DFT results

| formula | space group | theory | result |
|---|---|---|---|
| tetragonal SrInBi2 | P4/mmm | PET-MAD-S 1.6 (machine-learned potential) | unit cell volume (4 atoms) 124.8 Å³; volume per atom 31.19 Å³ |
| AlB2-type NbB2 | P6/mmm | r²SCAN | unit cell volume (Z = 1) 27.70 Å³ |